crystal	symmetry	method	result
MgBeZn4S6	Cm	r2SCANh	theoretical minimum vertical band gap 3.887 eV
MgPb3S2Se2	R-3m	HSE06	theoretical minimum vertical band gap 1.096 eV; mh* (harmonic average over directions) 0.205 m0